formula  space group  functional  density of states at the Fermi level [per eV per atom]
SrAu4Sn6  I-42m  r2SCAN  0.28
Hf2RuGa3  P63/mmc  r2SCAN  0.59
Zr4C2BiP  P-6m2  r2SCAN  0.46
Hf3Ru4Zn  P4/mmm  r2SCAN  0.41